DFT results

Calculations on NbFeSb (P-62m) with r2SCAN yield a volume of the unit cell of 154.1 Å³ and a number of atoms in the cell of 9. With PBE, we obtain for the barium magnesium silicide Ba₂MgSi (P4/nmm, tetragonal) a volume of the unit cell of 294.5 Å³ and a number of formula units Z of 2. Calculations on FeGa3 (P42/mnm) with PET-OMat-S (machine-learned potential) yield a volume of the unit cell (16 atoms) of 257.1 Å³. With SevenNet-0 (machine-learned potential), we obtain for the barium titanium oxide BaTiO₃ (Pm3̄m, cubic) a volume of the unit cell of 65.71 Å³, a number of formula units Z of 1 and a volume per atom of 13.14 Å³.